compound  symmetry  system  functional  remark  transition level above valence band (+2/+1) [eV]  transition level below conduction band (+2/+1) [eV]  transition level above valence band (+1/0) [eV]  transition level below conduction band (+1/0) [eV]
BaPd(PO4)2  C2/m  oxygen vacancy defect, Wyckoff site 4i, x = 0.32, y = 0, z = 0.88  r²SCAN with HSE06 band edges  further charges may be stable  1.01  1.60  2.18  0.43